r2SCAN+rVV10 predicts that Si5C58H37 glass (at.%, ρ = 2.459 g/cm³) (remark: a learned potential made the glass; the glass is under strong stress; this method failed its lab check; its conductivities tend to be low) has an Allen–Feldman thermal conductivity κAF at T = 600 K of 1.84 W/m-K. r2SCAN+rVV10 predicts that tetragonal Ca2Sr2SbAsO (I4mm) has a bulk modulus K of 54 GPa. r2SCAN+rVV10 shifted to the HSE06 gap predicts that CsMgScSe3 (P21/m) has a n(589 nm) at 34° from c of 2.26, a real part of the refractive index at 589 nm with the electric field 56° off the a axis of 2.43 and an index of refraction along b at a wavelength of 589 nm of 2.43. DFT-LDA gives orthorhombic RbK2F3 (rubidium potassium fluoride) (Immm) an average electron effective mass of 0.52 mₑ. r2SCAN+rVV10 gives rhombohedral Ag3Sc3TiTe8 (silver scandium titanium telluride) (R-3m) a mean Bader effective charge QB of Ag of 0.32 e, a mean Bader effective charge QB of Sc of 1.67 e, a mean Bader effective charge QB of Ti of 1.57 e and a mean Bader effective charge QB of Te of -0.94 e. r2SCAN+U predicts that Lu2Mn2O7 (Fd-3m) has an rms vibrational amplitude of lutetium along a single axis at T = 298 K of 0.076 Å, an rms vibrational amplitude of manganese along a single axis at T = 298 K of 0.050 Å and an rms vibrational amplitude of oxygen along a single axis at T = 298 K of 0.067 Å. r2SCAN+rVV10 with HSE06 band edges gives a H interstitial defect in rhombohedral K4BeP2 (potassium beryllium phosphide) (R-3m) (remark: further charges may be stable) a (1−/1+) charge transition level above the VBM of 1.08 eV and a (1−/1+) charge transition level below the CBM of 0.81 eV. OFR2 predicts that cubic intermetallic CsNa2Bi (Fm-3m) (at the lattice parameters of CsNa2Sb) has a directionally averaged hole effective mass (harmonic mean) of 0.167 mₑ. r2SCAN+rVV10 gives a monoclinic Nb2O5(100)/hexagonal Ru(0001) junction (remark: this method missed its lab check) a zero-frequency relative permittivity of the film's bulk crystal in the out-of-plane direction of 39.3 and an optical dielectric constant of the film's bulk crystal along the film normal of 5.78. r²SCAN gives FrAm(SeO4)2 (P-1) an effective density of states in the valence band at 300 K of 6.5e+20 cm⁻³, a splitting between the top valence band and the next same-spin band of 0.02 eV and an energy spacing ΔE between the α- and β-spin valence-band tops of 2.10 eV. r²SCAN gives tetragonal NiTbBC (P4/nmm) an elastic constant C11 of 298 GPa, an elastic constant C12 of 108 GPa, an elastic constant C13 of 108 GPa, an elastic constant C33 of 290 GPa, an elastic constant C44 of 76.7 GPa and an elastic constant C66 of 138 GPa. r²SCAN gives orthorhombic ErSi (erbium silicide) (Cmcm) an Er 5d contribution to N(EF) in states per eV per Er atom of 0.68 and a Si 3p contribution to N(EF) in states per eV per Si atom of 0.15. r2SCAN+rVV10 gives LaSn2Sb2 (Cmcm) a mean Bader effective charge QB of La of 1.49 e, a mean Bader effective charge QB of Sn of 0.05 e and a mean Bader effective charge QB of Sb of -0.80 e. r²SCAN predicts that orthorhombic Ti2Rh5P (titanium rhodium phosphide) (Pbam) has a Re(ε) at 633 nm of 17 and an imaginary part of the dielectric function at 633 nm of 28. GGA-PBEsol gives monoclinic BiAg2AsO6 (C2) (remark: doubtful: the cell and its end members may not have kept one structure) a ΔE_mix vs. C2/m AgAsO3 and C2/m AgBiO3 of 17.97 meV per atom. r²SCAN gives Y2Ir3AuGe4 (P-4m2) a formation energy from the elements of -0.7 eV atom⁻¹. r²SCAN gives rhombohedral intermetallic Y3Rh7Pd2 (R-3m) an unscreened plasma energy of the conduction electrons of 3.60 eV, a minimum unscreened plasma energy over polarizations of 2.91 eV, a lowest-energy plasmon of 9.93 eV, a negative of the ratio of the real to the imaginary part of the permittivity at 633 nm of 0.39, an absorptance averaged over the solar spectrum in the opaque limit of 33 % and a T_vis of a 10 nm film of 19 %. r²SCAN predicts that Rb4LiAg3F12 (Im-3m) has a mean Bader effective charge QB of Rb of 0.91 e, a mean Bader effective charge QB of Li of 0.94 e, a mean Bader effective charge QB of Ag of 1.35 e and a mean Bader effective charge QB of F of -0.72 e. r2SCAN and r2SCAN+rVV10 predicts that monoclinic MoO3 (molybdenum oxide) (Pc) has a high-frequency dielectric constant of 5.48, an ionic contribution to the dielectric constant of 15.8, a refractive index (RI) of 2.34, a birefringence of 0.246, a reflectance in the transparent region below the gap of 0.161 and an electronic contribution to the polarizability of 7.41 Å³ per formula unit. Experiment gives MoO3 (Pnma) an electronic permittivity of 5.7 and a refractive index of 2.3. r2SCAN with HSE06 band edges predicts that a substitutional S impurity at the F site in tetragonal InBa2O3F (P4/nmm) (remark: further charges may be stable) has a (1−/0) charge transition level above the VBM of 0.63 eV and a (1−/0) charge transition level below the CBM of 2.99 eV. r2SCAN+rVV10 with HSE06 band edges gives the 2D heterostructure WSTe/GeSe (remark: this method failed a lab check: barrier for holes) a hole barrier from GeSe into WSTe of -0.309 eV. MS-B86bl predicts that orthorhombic NiPdSe2 (nickel palladium selenide) (Pnnm) has a DOS within ~0.2 eV of EF of 0.510 states/eV per atom. r²SCAN gives rhombohedral Y4AgBiS8 (yttrium silver bismuth sulfide) (R3m) a powder d_eff of 7.17 pm/V, a largest nonlinear optical coefficient d with fundamental and second harmonic polarised in the same direction of 10.8 pm/V and a nonlinear optical Miller delta δM of 0.058 pm/V. r²SCAN gives tetragonal intermetallic Mg3Ag12In (P4/mmm) an absorption cross section per particle volume (C_abs/V) for a small sphere immersed in water, 400 to 700 nm of 26 μm²/μm³ and an absorption cross section per particle volume (C_abs/V) for a small sphere immersed in water, 700 to 1350 nm of 0.62 μm²/μm³. r²SCAN gives trigonal Ba3Si6O12N2 (P-3) a low-frequency dielectric constant of 10. r²SCAN predicts that cubic intermetallic Y2PdAg (Fm-3m) has a lightness in the CIE L*a*b* color space of 72, a CIE 1976 a* coordinate of -1, a CIELAB b* of 21 and a C* (CIELAB color) of 21. r²SCAN gives orthorhombic Lu5Y3O12 (lutetium yttrium oxide) (I2_12_12_1) (remark: signs depend on the cell's orientation) a r41 (ionic) of -0.10 pm/V, a r63 (ionic) of -0.04 pm/V and a r52 (ionic) of -0.03 pm/V. r²SCAN gives a substitutional Sb impurity at the P site (site 4 of 4) in orthorhombic In2GaP3 (indium gallium phosphide) (Pmm2) (site fraction 1/12) a substitutional energy of 0.9 eV. r2SCAN+U shifted to the HSE06 gap gives Na4Ni5(PO4)2(P2O7)2 (P21/c) a lowest photon energy with direct absorption coefficient α_dir ≥ 1 μm⁻¹ of 5.48 eV, a theoretical E_onset − Eg of 0.29 eV, a lowest photon energy with direct absorption coefficient α_dir ≥ 10 μm⁻¹ of 5.77 eV, an absorption coefficient at 589 nm from direct transitions of 0.00 per μm and an ideal solar cell efficiency for a 0.5 μm thick absorber with direct absorption only of 0.0 %. r²SCAN gives VMn3Ni12 (P4/mmm) a V 3d contribution to N(EF) in states per eV per V atom of 0.95, a Mn 3d contribution to N(EF) in states per eV per Mn atom of 0.21 and a Ni 3d contribution to N(EF) in states per eV per Ni atom of 0.50. RPBE predicts that the (110) surface plane of cubic intermetallic NaLa3Tl4 (Im-3m) has a ΔE_ads of undissociated N2 at the RPBE level of -1.04 eV. HSE06 + SOC predicts that tetragonal ordered ZnSn0.5Si0.5P2 (I-4) has a thermoelectric power of the undoped crystal at 900 K with density-of-states scattering of -410 μV K⁻¹.